{"compound": "BaGa2Se4", "space_group": "No. 97", "method": "r²SCAN and r²SCAN+rVV10", "static dielectric constant": 10}